First-principles data

formula & symmetry & case & functional & remark & result \\
\hline
Sn4Cu4Zr3 & Immm, #71 & - & r2SCAN & - & CIE L* 78; colour parameter a* -3; color parameter b* 1; chroma in the CIE L*a*b* colour space 3 \\
NiAl3 & C2/m & +2% uniaxial strain along [100], other dimensions held & HSE06 & doubtful: it relaxed to a cell whose proportions differ from the given one's by over 8% & electronic DOS in a window of about ±0.2 eV centered on the Fermi energy 0.321 states/eV per atom; mean magnitude of the group velocity on the Fermi surface 8.559 10⁵ m/s; ΔE vs. the undeformed cell 4.484 meV/atom; uniaxial stress (+ tensile, − compressive) 4.634 GPa \\
AuTl5Cl8 & I-4, #82 & - & r²SCAN+rVV10 & - & hull distance 47 meV/atom; cohesive energy Ec 2.87 eV/atom; mass per unit volume 6.19 g/cm³; DFT+SOC formation energy -0.947 eV/atom \\
SnY6Ge2Te3 & C2/m, #12 & - & r²SCAN+rVV10 & - & bare conduction-electron plasma energy Ep 1.72 eV; smallest principal value of unscreened ħω_p 1.62 eV; lowest plasmon frequency 15.10 eV; solar absorptance αs (opaque) 61 %; luminous transmittance T_lum for a 10 nm thin film 40 %; hyperbolic window width 0.00 eV \\
SnZnCu2Se4 & I-42m, #121 & Sb replacing Sn & r²SCAN with HSE06 band edges & - & emission bandwidth at 300 K for hole capture by a center of charge 0 0.22 eV \\
Pt12Si5 & P4/n & - & r2SCAN & - & n(Pt 5d) per atom summed over filled states 9.0; occupied Pt 5d band centre relative to EF -3.89 eV; n(Si 3p) per atom summed over filled states 2.8; occupied Si 3p band centre relative to EF -5.49 eV \\
PoO2 & Fm-3m & Cl on O's site, in the growth that favours it most & r²SCAN with HSE06 band edges & further charges may be stable & formation energy E_f of the defect with charge 0 for a Fermi level at the top of the valence band 3.15 eV \\
Pd2RbO3 & R-3m, #166 & T/K = 600 & r2SCAN & - & median heat-carrier MFP 7.6 nm; median vg (heat carriers) 2.4 km/s; median τ of heat-carrying phonons 3.4 ps \\
Eu2SrSbBr3 & P4/mmm, #123 & - & r²SCAN+U & - & mean Eu spin magnetic moment including the spin polarization it induces 6.97 Bohr magnetons \\
Ir2InAl & P4/mmm & - & r2SCAN & - & volume-normalised absorption cross-section of a small spherical particle in water over 400–700 nm 17 μm²/μm³; volume-normalised absorption cross-section of a small spherical particle in water over 700–1350 nm 8.1 μm²/μm³ \\
Np2SrF11 & Ibam, #72 & - & r2SCAN & - & computed band gap with SOC 0.00 eV \\
MgCd7Te8 & F-43m & (100) surface & r²SCAN+rVV10 & - & surface energy 0.5 J/m^2 \\